Calculated properties

Mg2TeSe (R3m), F at an interstitial site by r2SCAN+rVV10 -> volume occupied by a single inserted F atom -4.4 Å^3, M_tot(host cell + one F atom) − M_tot(host cell) 0.00 μ_B